HgAuUTe3 (Cmcm) by r2SCAN+rVV10 => nearest neighbours (Au–Te) 2.73 Å, nearest neighbours (U–Te) 3.07 Å, nearest neighbours (Hg–Te) 3.13 Å